Within r²SCAN, MgNiIr4Ga2 [P4/mmm] is found to have a size of the spin moment per nickel atom with spin-orbit interaction included of 1.14 μB, a size of the spin moment per iridium atom with spin-orbit interaction included of 0.24 μB and a total spin magnetization with SOC of 2.05 μB per formula unit.